Within DFT (r2SCAN), orthorhombic MgH4C4O6 (space group I222) is found to have an average longitudinal optical (LO) phonon energy of 63 meV.

tetragonal NdTeCl (space group P4/nmm) was studied in r2SCAN+rVV10 and r2SCAN, where its average longitudinal optical (LO) phonon energy equals 23 meV.